1. Mn5Ge (space group Cmmm): r²SCAN, with independent particles 365 nm k value of the film 2.12, real part of the film's complex refractive index at 365 nm 2.84
2. CaNbO3 (space group Pnma): r²SCAN, with independent particles 365 nm k value of the film 0.19, real part of the film's complex refractive index at 365 nm 1.99